DFT (r2SCAN) predicts that TaW3 [Cmmm, no. 65] has a R at λ = 450 nm of 53 %, a R at λ = 550 nm of 55 %, a R at λ = 633 nm of 59 % and a R at λ = 650 nm of 60 %.

r2SCAN+rVV10 predicts that Ba2PtP2 [C2/m, no. 12] has a R at λ = 450 nm of 34 %, a R at λ = 550 nm of 33 %, a R at λ = 633 nm of 33 % and a R at λ = 650 nm of 35 %.

DFT (r2SCAN) predicts that Na2MgIn [F-43m, no. 216] has a R at λ = 450 nm of 71 %, a R at λ = 550 nm of 70 %, a R at λ = 633 nm of 71 % and a R at λ = 650 nm of 68 %.

DFT (r2SCAN) predicts that Ni2MnGe [Cmcm, no. 63] has a R at λ = 450 nm of 47 %, a R at λ = 550 nm of 50 %, a R at λ = 633 nm of 51 % and a R at λ = 650 nm of 51 %.

DFT (r2SCAN) predicts that Y3Sc [Imm2, no. 44] has a R at λ = 450 nm of 57 %, a R at λ = 550 nm of 54 %, a R at λ = 633 nm of 54 % and a R at λ = 650 nm of 53 %.

DFT (r2SCAN) gives MnCoSi2 [P4/mmm, no. 123] a R at λ = 450 nm of 39 %, a R at λ = 550 nm of 45 %, a R at λ = 633 nm of 51 % and a R at λ = 650 nm of 51 %.

DFT (r2SCAN) gives YZrZn4 [Pmmm, no. 47] a R at λ = 450 nm of 38 %, a R at λ = 550 nm of 45 %, a R at λ = 633 nm of 55 % and a R at λ = 650 nm of 56 %.

DFT (r2SCAN) predicts that Th3Ni3Sn4 [I-43d, no. 220] has a R at λ = 450 nm of 50 %, a R at λ = 550 nm of 53 %, a R at λ = 633 nm of 48 % and a R at λ = 650 nm of 48 %.

DFT (r2SCAN) gives Hf3Ni2Rh [Cmmm] a R at λ = 450 nm of 39 %, a R at λ = 550 nm of 44 %, a R at λ = 633 nm of 46 % and a R at λ = 650 nm of 49 %.

DFT (r2SCAN) gives BaAu4As3 [P4/mmm] a R at λ = 450 nm of 52 %, a R at λ = 550 nm of 53 %, a R at λ = 633 nm of 51 % and a R at λ = 650 nm of 51 %.

DFT (r2SCAN) gives TiTaSi2As2 [P4mm, no. 99] a R at λ = 450 nm of 53 %, a R at λ = 550 nm of 48 %, a R at λ = 633 nm of 47 % and a R at λ = 650 nm of 46 %.

DFT (r2SCAN) gives Ca2Ag2Ga [Immm, no. 71] a R at λ = 450 nm of 61 %, a R at λ = 550 nm of 71 %, a R at λ = 633 nm of 71 % and a R at λ = 650 nm of 71 %.

DFT (r2SCAN) predicts that IrGa2Sn [Cmcm] has a R at λ = 450 nm of 55 %, a R at λ = 550 nm of 53 %, a R at λ = 633 nm of 56 % and a R at λ = 650 nm of 56 %.

DFT (r2SCAN) predicts that YNi4Sn12 [Im-3, no. 204] has a R at λ = 450 nm of 66 %, a R at λ = 550 nm of 67 %, a R at λ = 633 nm of 69 % and a R at λ = 650 nm of 69 %.

DFT (r2SCAN) predicts that Sc2MgGa9 [P4/mmm, no. 123] has a R at λ = 450 nm of 76 %, a R at λ = 550 nm of 76 %, a R at λ = 633 nm of 75 % and a R at λ = 650 nm of 75 %.

DFT (r2SCAN) gives CuAu6Zn2 [P42/mnm, no. 136] a R at λ = 450 nm of 52 %, a R at λ = 550 nm of 70 %, a R at λ = 633 nm of 87 % and a R at λ = 650 nm of 88 %.

DFT (r2SCAN) gives Hf3Mo3AsP2 [P-62m, no. 189] a R at λ = 450 nm of 48 %, a R at λ = 550 nm of 54 %, a R at λ = 633 nm of 52 % and a R at λ = 650 nm of 51 %.

r2SCAN+rVV10 gives Ni2SnSe3 [R-3m, no. 166] a R at λ = 450 nm of 53 %, a R at λ = 550 nm of 56 %, a R at λ = 633 nm of 59 % and a R at λ = 650 nm of 59 %.

DFT (r2SCAN) predicts that Ag4SnSb [P4mm, no. 99] has a R at λ = 450 nm of 66 %, a R at λ = 550 nm of 62 %, a R at λ = 633 nm of 57 % and a R at λ = 650 nm of 60 %.